## La7Pt2Au2 (space group Imm2)
r²SCAN results
volume of the conventional unit cell: 673.6 Å³
number of atoms in the cell: 22
volume per atom: 30.62 Å³

## Be3Te2Se (space group Cmc21)
HSE06 results
volume of the conventional unit cell: 491.0 Å³
number of formula units Z: 4
volume per atom: 20.46 Å³

## zinc aluminate spinel (space group Fd-3m)
r²SCAN+U results
volume of the conventional unit cell (56 atoms): 527.5 Å³
volume per atom: 9.420 Å³

## SrMgAu2In2 (space group P-3m1)
HSEsol results
volume of the conventional unit cell (6 atoms): 141.7 Å³

## IrZn15 (space group P-6m2)
r²SCAN results
volume of the conventional unit cell (16 atoms): 222.6 Å³

## NaCdPS4 (space group I-4)
PBEsol results
volume of the conventional unit cell: 365.7 Å³
number of formula units Z: 2

## Cs2Sr2BiAs (space group P4mm)
r²SCAN+rVV10 results
volume of the conventional unit cell: 268.1 Å³
number of atoms in the cell: 6

## Ti2MnIn (space group P4/mmm)
r²SCAN+rVV10 results
volume of the conventional unit cell (4 atoms): 63.01 Å³

## MgHf3N4 (space group I4/mmm)
r²SCAN results
volume of the conventional unit cell (16 atoms): 180.3 Å³

## Y2AlSnGe2 (space group C2/m)
PBE results
volume of the conventional unit cell: 267.0 Å³
number of formula units Z: 2

## Hf4AuZnN2 (space group P-6m2)
r²SCAN results
volume of the conventional unit cell: 125.5 Å³
number of atoms in the cell: 8

## K4V2O7 (space group C2/m)
PBE+U results
volume of the conventional unit cell (Z = 2): 481.8 Å³
volume per atom: 18.53 Å³

## In3B2As5 (space group Imm2)
r²SCAN results
volume of the conventional unit cell: 433.3 Å³
number of atoms in the cell: 20

## MnTe (space group F-43m)
r²SCAN+rVV10 results
volume of the conventional unit cell: 246.8 Å³
number of formula units Z: 4

## Zr3Ti5Au2Ag2 (space group Imm2)
r²SCAN results
volume of the conventional unit cell: 448.0 Å³
number of formula units Z: 2

## Hf2ZrGeO8 (space group Pm)
PBEsol results
volume of the conventional unit cell: 230.2 Å³
number of atoms in the cell: 12
volume per atom: 19.18 Å³

## YZrZn2 (space group P4/mmm)
N12 results
volume of the conventional unit cell (4 atoms): 79.92 Å³

## Mg9NiCu8Sn9 (space group P31m)
r²SCAN results
volume of the conventional unit cell (27 atoms): 527.3 Å³

## Ac2SeSCl2 (space group P-4m2)
PBEsol results
volume of the conventional unit cell: 174.8 Å³
number of formula units Z: 1
volume per atom: 29.13 Å³

## MgHgBi (space group F-43m)
r²SCAN+D3(BJ) results
volume of the conventional unit cell (12 atoms): 333.5 Å³
volume per atom: 27.79 Å³

## calcium zinc phosphate (CaZn2(PO4)2) (space group P-1)
HSE06 results
volume of the conventional unit cell (Z = 2): 336.2 Å³

## In4Al15BAs20 (space group P1)
r²SCAN+rVV10 results
volume of the conventional unit cell (40 atoms): 924.8 Å³
volume per atom: 23.12 Å³

## AuAgO2 (space group R-3m)
PBEsol results
volume of the conventional unit cell (hexagonal axes, Z = 3): 179.6 Å³
volume per atom: 14.97 Å³

## BaRuN (space group P42/mmc)
PBEsol results
volume of the conventional unit cell (6 atoms): 121.5 Å³